DFT results

With DFT (r2SCAN), we obtain for PdAu3Zn2 (C2/m) an interband ε2 (0.5 eV) of 86, an interband ε2 (0.75 eV) of 49, an interband ε2 (1 eV) of 23, an interband ε2 (1.25 eV) of 18, an interband ε2 (1.5 eV) of 14 and an interband ε2 (2 eV) of 10.

With r²SCAN+U, we obtain for the lithium cobalt ruthenium oxide Li4CoRuO6 (C2, monoclinic) an electron mass (at 7° from the normal to the bc plane) of 23 m_e and an electron mass (along b) of 28 m_e.

Calculations on the indium aluminum sulfide In3Al13S21 (Cm, monoclinic) with DFT (r2SCAN) yield an energy above hull of 7 meV/atom, a cohesive energy of 4.29 eV/atom and a density of 2.64 g/cm³.

With DFT (r2SCAN), we obtain for Sr6Au3Zn intermetallic (P21/m, monoclinic) a volume of 35.6 Å³/atom.

With DFT (r2SCAN), we obtain for Cs2Ca4SiAs2 (I4/mmm, tetragonal) a formation energy of -0.88 eV/atom.

With rev-vdW-DF2, we obtain for Al2Se3S2 (Cm, monoclinic) a formation energy of -0.64 eV/atom.

Calculations on the (0 1 0) surface plane of barium rhodium silicide BaRh2Si2 (P21/c, monoclinic) (d_slab = 10.0 Å) with PET-OMAD-S (machine-learned potential) yield a surface energy of 1.27 J/m2.

With r²SCAN with HSE06 band edges, we obtain for Be replacing B in Sr2CaBN3 (P4/mmm, tetragonal) a transition level above valence band (0/-1) of 0.00 eV and a transition level below conduction band (0/-1) of 1.70 eV.

With DFT (r2SCAN), we obtain for the manganese iron germanide Mn2Fe3Ge (I41/amd, tetragonal) a resistivity times mean free path along worst axis of 23.0 ×10⁻¹⁶ Ω m².

With DFT (r2SCAN), we obtain for the thulium cobalt germanide TmCoGe2 (Cmcm, orthorhombic) an interband ε2 (3 eV) of 13 and an interband ε2 (5 eV) of 11.

With hybrid DFT (HSE06), we obtain for W on Hf's site next to a vacancy of O in monoclinic HfO2 (P21/c) a binding energy (positive if they attract) (W_Hf(+2) + v_O(+2) → W_Hf–v_O(+4)) of -0.73 eV, a binding energy (positive if they attract) (W_Hf(+1) + v_O(+2) → W_Hf–v_O(+3)) of -0.17 eV, a binding energy (positive if they attract) (W_Hf(0) + v_O(+2) → W_Hf–v_O(+2)) of 0.16 eV, a binding energy (positive if they attract) (W_Hf(0) + v_O(+1) → W_Hf–v_O(+1)) of 0.55 eV, a binding energy (positive if they attract) (W_Hf(0) + v_O(0) → W_Hf–v_O(0)) of 0.83 eV and a binding energy (positive if they attract) (W_Hf(-1) + v_O(0) → W_Hf–v_O(-1)) of 1.09 eV.

Calculations on the magnesium indium vanadium oxide Mg2InVO6 (R3, rhombohedral) with DFT (r2SCAN) (remark: signs depend on the cell's orientation) yield a Pockels coefficient (r33) of 13.4 pm/V, a Pockels coefficient (r13) of 7.61 pm/V, a Pockels coefficient (r51) of 6.44 pm/V, a Pockels coefficient (r41) of -0.52 pm/V, a Pockels coefficient (r11) of 0.39 pm/V and a Pockels coefficient (r22) of 0.26 pm/V.

With DFT (r2SCAN), we obtain for NbHf2SiC4 (P3m1, trigonal) a lowest optical phonon at the zone centre (negative if imaginary) of 55.92 cm⁻¹.

With r²SCAN+rVV10, we obtain for Ba2ZnSbSe5 (Cmc21, orthorhombic) a plasma frequency of 1.46 eV, a rms Fermi velocity of 2.52 ×10⁵ m/s, a resistivity times mean free path of 63.1 ×10⁻¹⁶ Ω m², a lowest plasma frequency of 1.12 eV, a highest plasma frequency of 1.68 eV and a resistivity times mean free path along best axis of 52.8 ×10⁻¹⁶ Ω m².

Calculations on La6Ge3SeS2 (C2/m, monoclinic) with r²SCAN+rVV10 yield a states at the Fermi level of 0.19 per eV per atom.

Calculations on BaMg2Ga4Al intermetallic (R-3m, rhombohedral) with DFT (r2SCAN) yield a field gradient Vzz (Ba) of -3.82 ×10²¹ V/m², a field gradient's asymmetry (Ba) of 0.00, a quadrupole coupling size (Ba) of 21.8 MHz, a highest NQR line (Ba) of 10.9 MHz, a field gradient Vzz (Mg) of 0.36 ×10²¹ V/m² and a field gradient's asymmetry (Mg) of 0.00.